{"compound": "MgCa2Sr3", "space_group": "Cmmm, #65", "method": "DFT-r2SCAN", "unscreened Drude plasma energy [eV]": 2.49, "lowest bare plasma energy over all polarisations [eV]": 2.27, "lowest bulk plasmon energy [eV]": 8.41, "localised surface plasmon Q factor (−ε1/ε2) for 633 nm light": 1.5, "solar absorptivity of the opaque material [%]": 29, "T_vis of a 10 nm film [%]": 63}
{"compound": "Pt4Nd3", "space_group": "R-3, #148", "method": "DFT-r2SCAN", "unscreened Drude plasma energy [eV]": 2.66, "lowest bare plasma energy over all polarisations [eV]": 2.32, "lowest bulk plasmon energy [eV]": 11.89, "solar absorptivity of the opaque material [%]": 45, "T_vis of a 10 nm film [%]": 23, "hyperbolic bandwidth [eV]": 0.00}
{"compound": "NbTaCuTe4", "space_group": "Pm, #6", "method": "DFT-r2SCAN", "unscreened Drude plasma energy [eV]": 2.16, "lowest bare plasma energy over all polarisations [eV]": 1.34, "lowest bulk plasmon energy [eV]": 18.15, "solar absorptivity of the opaque material [%]": 60, "T_vis of a 10 nm film [%]": 41, "hyperbolic bandwidth [eV]": 0.00}
{"compound": "Al3NiZr", "space_group": "Pnma, #62", "method": "DFT-r2SCAN", "unscreened Drude plasma energy [eV]": 3.14, "lowest bare plasma energy over all polarisations [eV]": 2.17, "lowest bulk plasmon energy [eV]": 16.65, "solar absorptivity of the opaque material [%]": 46, "T_vis of a 10 nm film [%]": 22, "hyperbolic bandwidth [eV]": 0.00}
{"compound": "V8Nb3Zr", "space_group": "P3m1, #156", "method": "DFT-r2SCAN", "unscreened Drude plasma energy [eV]": 2.63, "lowest bare plasma energy over all polarisations [eV]": 2.51, "lowest bulk plasmon energy [eV]": 10.19, "localised surface plasmon Q factor (−ε1/ε2) for 633 nm light": 0.02, "solar absorptivity of the opaque material [%]": 36, "T_vis of a 10 nm film [%]": 11}
{"compound": "InAuPt2", "space_group": "Pmmm, #47", "method": "DFT-r2SCAN", "unscreened Drude plasma energy [eV]": 6.34, "lowest bare plasma energy over all polarisations [eV]": 5.18, "localised surface plasmon Q factor (−ε1/ε2) for 633 nm light": 0.29, "solar absorptivity of the opaque material [%]": 37, "T_vis of a 10 nm film [%]": 28, "hyperbolic bandwidth [eV]": 0.00}
{"compound": "Ru4FeTa5", "space_group": "P4/mmm, #123", "method": "DFT-r2SCAN", "unscreened Drude plasma energy [eV]": 4.05, "lowest bare plasma energy over all polarisations [eV]": 2.77, "lowest bulk plasmon energy [eV]": 16.13, "solar absorptivity of the opaque material [%]": 42, "T_vis of a 10 nm film [%]": 18, "hyperbolic bandwidth [eV]": 0.00}
{"compound": "LaGaSb2", "space_group": "P6/mmm", "method": "r²SCAN+rVV10", "unscreened Drude plasma energy [eV]": 3.32, "lowest bare plasma energy over all polarisations [eV]": 2.28, "lowest bulk plasmon energy [eV]": 13.96, "localised surface plasmon Q factor (−ε1/ε2) for 633 nm light": 0.10, "solar absorptivity of the opaque material [%]": 41, "T_vis of a 10 nm film [%]": 28}
{"compound": "Al7Zr6", "space_group": "R-3m, #166", "method": "DFT-r2SCAN", "unscreened Drude plasma energy [eV]": 2.28, "lowest bare plasma energy over all polarisations [eV]": 2.13, "lowest bulk plasmon energy [eV]": 16.39, "localised surface plasmon Q factor (−ε1/ε2) for 633 nm light": 0.08, "solar absorptivity of the opaque material [%]": 41, "T_vis of a 10 nm film [%]": 20}
{"compound": "Ca2Cu3AgSb4", "space_group": "P-4m2", "method": "DFT-r2SCAN", "unscreened Drude plasma energy [eV]": 4.50, "lowest bare plasma energy over all polarisations [eV]": 2.02, "lowest bulk plasmon energy [eV]": 13.50, "solar absorptivity of the opaque material [%]": 48, "T_vis of a 10 nm film [%]": 27, "hyperbolic bandwidth [eV]": 0.66}
{"compound": "Mg5Ca3", "space_group": "Cmmm, #65", "method": "DFT-r2SCAN", "unscreened Drude plasma energy [eV]": 4.87, "lowest bare plasma energy over all polarisations [eV]": 4.50, "lowest bulk plasmon energy [eV]": 9.96, "localised surface plasmon Q factor (−ε1/ε2) for 633 nm light": 1.2, "solar absorptivity of the opaque material [%]": 24, "T_vis of a 10 nm film [%]": 40}
{"compound": "Gd3Cu4Sn4", "space_group": "Immm", "method": "DFT-r2SCAN", "unscreened Drude plasma energy [eV]": 2.97, "lowest bare plasma energy over all polarisations [eV]": 2.43, "lowest bulk plasmon energy [eV]": 14.13, "solar absorptivity of the opaque material [%]": 50, "T_vis of a 10 nm film [%]": 25, "hyperbolic bandwidth [eV]": 0.00}
{"compound": "Zn2IrMg3Y3", "space_group": "P-62m, #189", "method": "DFT-r2SCAN", "unscreened Drude plasma energy [eV]": 3.62, "lowest bare plasma energy over all polarisations [eV]": 3.06, "lowest bulk plasmon energy [eV]": 12.43, "localised surface plasmon Q factor (−ε1/ε2) for 633 nm light": 0.43, "solar absorptivity of the opaque material [%]": 38, "T_vis of a 10 nm film [%]": 35}
{"compound": "Zn4Cu4Pd", "space_group": "I4/mmm, #139", "method": "DFT-r2SCAN", "unscreened Drude plasma energy [eV]": 8.51, "lowest bare plasma energy over all polarisations [eV]": 8.32, "lowest bulk plasmon energy [eV]": 11.47, "localised surface plasmon Q factor (−ε1/ε2) for 633 nm light": 3.0, "solar absorptivity of the opaque material [%]": 19, "T_vis of a 10 nm film [%]": 52}
{"compound": "Rh3Ti4", "space_group": "R-3, #148", "method": "DFT-r2SCAN", "unscreened Drude plasma energy [eV]": 2.92, "lowest bare plasma energy over all polarisations [eV]": 2.67, "lowest bulk plasmon energy [eV]": 10.64, "localised surface plasmon Q factor (−ε1/ε2) for 633 nm light": 0.40, "solar absorptivity of the opaque material [%]": 37, "T_vis of a 10 nm film [%]": 27}
{"compound": "IrRh3", "space_group": "I4/mmm, #139", "method": "DFT-r2SCAN", "unscreened Drude plasma energy [eV]": 8.87, "lowest bare plasma energy over all polarisations [eV]": 8.47, "lowest bulk plasmon energy [eV]": 9.21, "localised surface plasmon Q factor (−ε1/ε2) for 633 nm light": 0.96, "solar absorptivity of the opaque material [%]": 17, "T_vis of a 10 nm film [%]": 9}